First-principles data

Task: estimate the r2SCAN result for Co9VTa2 (space group P4/mmm).
Answer: D(E_F) with spin-orbit interaction 0.56 per eV per atom and E_coh with spin-orbit coupling 5.18 eV per atom

Q: What does r²SCAN shifted to the HSE06 gap with spin–orbit coupling give for lutetium oxyiodide (LuOI) (space group P4/nmm)?
A: The long-wavelength limit of the optical refractive index n_∞ is 2.17, the ion-clamped dielectric constant is 4.71, the refractive index n (λ = 589 nm) is 2.24, the birefringence in the long-wavelength limit is 0.136, the refractive-index anisotropy at 589 nm is 0.156 and the Abbe number (ν_d) is 26.